Holes in gamma-tungsten(VI) oxide was studied in r²SCAN with spin–orbit coupling, where its Seebeck coefficient at 600 K (doping 1e+18 per cm³) equals 822 μV/K, its Seebeck coefficient at 600 K (doping 1e+19 per cm³) equals 624 μV/K, its Seebeck coefficient at 600 K (doping 1e+20 per cm³) equals 426 μV/K and its Seebeck coefficient at 600 K (doping 1e+21 per cm³) equals 234 μV/K.